Simulation summary

| Formula | Symmetry | System | Theory | Remark | Result |
|---|---|---|---|---|---|
| La3ZnAlS7 | No. 173 | aluminum antisite on the zinc site (Al_Zn) | r2SCAN with HSE06 band edges | - | no. of unpaired electrons for defect charge +1 0.00; no. of unpaired electrons for defect charge 0 1; no. of unpaired electrons for defect charge -1 0.00 |
| BiAl2S4 | No. 126 | fluorine-for-sulfur substitution (F_S) | r2SCAN with HSE06 band edges | - | no. of unpaired electrons for defect charge +1 0.00; no. of unpaired electrons for defect charge 0 1; no. of unpaired electrons for defect charge -1 0.00 |
| Ge(SeO3)2 | No. 205 | oxygen self-interstitial (O_i) | r2SCAN with HSE06 band edges | - | no. of unpaired electrons for defect charge +1 1; no. of unpaired electrons for defect charge 0 0.00; no. of unpaired electrons for defect charge -2 0.00 |
| delafossite LaCuO2 | R-3m | La vacancy | r2SCAN with HSE06 band edges | - | no. of unpaired electrons for defect charge -1 2; no. of unpaired electrons for defect charge -2 1; no. of unpaired electrons for defect charge -3 0.00 |
| wurtzite GaN | No. 186 | interstitial molybdenum (Mo_i) | r2SCAN with HSE06 band edges | further charges may be stable | no. of unpaired electrons for defect charge +4 0.00; no. of unpaired electrons for defect charge +3 3; no. of unpaired electrons for defect charge +2 2; no. of unpaired electrons for defect charge +1 1 |
| rock-salt MgS | No. 225 | copper-for-magnesium substitution (Cu_Mg) | r2SCAN with HSE06 band edges | - | no. of unpaired electrons for defect charge 0 1; no. of unpaired electrons for defect charge -1 0.00 |
| zinc-blende GeSi | - | indium-for-germanium substitution (In_Ge) | r2SCAN with HSE06 band edges | - | no. of unpaired electrons for defect charge 0 1; no. of unpaired electrons for defect charge -1 0.00 |
| fluorite CaF2 | - | lithium-for-calcium substitution (Li_Ca) | r2SCAN with HSE06 band edges | - | no. of unpaired electrons for defect charge +1 0.00; no. of unpaired electrons for defect charge 0 1; no. of unpaired electrons for defect charge -1 0.00 |
| NdMoO4Br | No. 2 | interstitial hydrogen (H_i) | r2SCAN with HSE06 band edges | - | no. of unpaired electrons for defect charge +1 0.00; no. of unpaired electrons for defect charge 0 1; no. of unpaired electrons for defect charge -1 0.00 |
| BaMo4O8(PO4)2 | No. 121 | oxygen self-interstitial (O_i) | r2SCAN with HSE06 band edges | further charges may be stable | no. of unpaired electrons for defect charge 0 0.00; no. of unpaired electrons for defect charge -1 1; no. of unpaired electrons for defect charge -2 0.00 |
| Ca2AgBiS4 | Fmm2 | V on Ca's site | r2SCAN with HSE06 band edges | - | no. of unpaired electrons for defect charge +2 1; no. of unpaired electrons for defect charge +1 2; no. of unpaired electrons for defect charge 0 3 |
| perovskite YScO3 | - | magnesium-for-yttrium substitution (Mg_Y) | r2SCAN with HSE06 band edges | - | no. of unpaired electrons for defect charge +1 0.00; no. of unpaired electrons for defect charge 0 1; no. of unpaired electrons for defect charge -1 0.00 |
| Mg3Se2S | No. 9 | missing magnesium atom (V_Mg), 4a position with (x, y, z) = (0.02, 0.42, 0.01) | r2SCAN+rVV10 with HSE06 band edges | further charges may be stable | no. of unpaired electrons for defect charge +2 0.00; no. of unpaired electrons for defect charge -1 1; no. of unpaired electrons for defect charge -2 0.00 |
| Sr3AlSb3 | No. 64 | cobalt-for-aluminum substitution (Co_Al) | r2SCAN+rVV10 with HSE06 band edges | - | no. of unpaired electrons for defect charge +1 3; no. of unpaired electrons for defect charge 0 4; no. of unpaired electrons for defect charge -1 3 |
| Cu2GeS3 | Imm2 | Mn on Cu's site | r2SCAN with HSE06 band edges | further charges may be stable | no. of unpaired electrons for defect charge +1 5 |
| Ba2OSe | No. 31 | cobalt-for-barium substitution (Co_Ba), 2a position with (x, y, z) = (0, 0.07, 0) | r2SCAN+rVV10 with HSE06 band edges | further charges may be stable | no. of unpaired electrons for defect charge +2 1; no. of unpaired electrons for defect charge +1 4; no. of unpaired electrons for defect charge 0 3; no. of unpaired electrons for defect charge -1 2 |
| MgZn3S4 | P-43m | Li on Zn's site | r2SCAN with HSE06 band edges | further charges may be stable | no. of unpaired electrons for defect charge 0 1; no. of unpaired electrons for defect charge -1 0.00 |
| Ga3AlP4 | No. 215 | oxygen-for-phosphorus substitution (O_P) | r2SCAN with HSE06 band edges | - | no. of unpaired electrons for defect charge +1 0.00; no. of unpaired electrons for defect charge 0 1; no. of unpaired electrons for defect charge -1 0.00 |
| 3R-MoS2 | R3m | interstitial Mo | r2SCAN+rVV10 with HSE06 band edges | further charges may be stable | no. of unpaired electrons for defect charge +2 0.00; no. of unpaired electrons for defect charge +1 1; no. of unpaired electrons for defect charge 0 0.00 |
| Ga3O3(PO4) | No. 160 | vanadium-for-gallium substitution | r2SCAN with HSE06 band edges | - | no. of unpaired electrons for defect charge +2 0.00; no. of unpaired electrons for defect charge +1 1; no. of unpaired electrons for defect charge 0 2 |
| Ruddlesden–Popper Sr3Ti2O7 | No. 139 | vanadium-for-titanium substitution | r2SCAN with HSE06 band edges | - | no. of unpaired electrons for defect charge +1 0.00; no. of unpaired electrons for defect charge 0 1; no. of unpaired electrons for defect charge -1 2 |
| B-Ta2O5 | No. 15 | scandium-for-tantalum substitution (Sc_Ta) | r2SCAN with HSE06 band edges | further charges may be stable | no. of unpaired electrons for defect charge 0 0.00; no. of unpaired electrons for defect charge -1 1; no. of unpaired electrons for defect charge -2 0.00 |
| BiSb3O9 | No. 11 | interstitial hydrogen (H_i) | r2SCAN with HSE06 band edges | further charges may be stable | no. of unpaired electrons for defect charge +1 0.00; no. of unpaired electrons for defect charge 0 1 |
| Ag2BeSiS4 | No. 82 | aluminum-for-silicon substitution (Al_Si) | r2SCAN with HSE06 band edges | - | no. of unpaired electrons for defect charge 0 1; no. of unpaired electrons for defect charge -1 0.00 |
| double perovskite Ba2TmNbO6 | - | missing barium atom (V_Ba) | r2SCAN with HSE06 band edges | further charges may be stable | no. of unpaired electrons for defect charge +2 0.00; no. of unpaired electrons for defect charge 0 0.00; no. of unpaired electrons for defect charge -1 1; no. of unpaired electrons for defect charge -2 0.00 |
| Rb2K2OI2 | No. 139 | missing oxygen atom (V_O) | r2SCAN+rVV10 with HSE06 band edges | further charges may be stable | no. of unpaired electrons for defect charge +2 0.00; no. of unpaired electrons for defect charge +1 1; no. of unpaired electrons for defect charge 0 0.00 |
| ilmenite-type MgSnO3 | No. 148 | missing magnesium atom (V_Mg) | r2SCAN with HSE06 band edges | - | no. of unpaired electrons for defect charge -1 1; no. of unpaired electrons for defect charge -2 0.00 |
| MgSeO3 | Pnma | C on O's site, site 8d at 0.18 0.08 0.36 | r2SCAN with HSE06 band edges | - | no. of unpaired electrons for defect charge +4 0.00; no. of unpaired electrons for defect charge +2 0.00; no. of unpaired electrons for defect charge +1 1; no. of unpaired electrons for defect charge 0 0.00; no. of unpaired electrons for defect charge -1 1; no. of unpaired electrons for defect charge -2 0.00 |
| Mg2Ga2SeS4 | P-3m1 | Si on Ga's site | r2SCAN+rVV10 with HSE06 band edges | further charges may be stable | no. of unpaired electrons for defect charge +1 0.00; no. of unpaired electrons for defect charge 0 1 |
| AgSbF6 | No. 206 | nickel-for-antimony substitution (Ni_Sb) | r2SCAN with HSE06 band edges | further charges may be stable | no. of unpaired electrons for defect charge 0 1; no. of unpaired electrons for defect charge -1 0.00; no. of unpaired electrons for defect charge -2 1; no. of unpaired electrons for defect charge -3 2 |
| LaBiO4 | No. 15 | oxygen self-interstitial (O_i) | r2SCAN with HSE06 band edges | further charges may be stable | no. of unpaired electrons for defect charge 0 0.00; no. of unpaired electrons for defect charge -1 1 |
| BeO | No. 136 | copper-for-beryllium substitution (Cu_Be) | r2SCAN with HSE06 band edges | further charges may be stable | no. of unpaired electrons for defect charge +1 2; no. of unpaired electrons for defect charge 0 1; no. of unpaired electrons for defect charge -1 0.00; no. of unpaired electrons for defect charge -3 0.00 |